Simulation summary

## Ba4YCuW2O12 (space group No. 123)
HSE06+SOC results
undoped Seebeck coefficient (a, 900 K): -441 μV/K
undoped Seebeck coefficient (c, 900 K): 1006 μV/K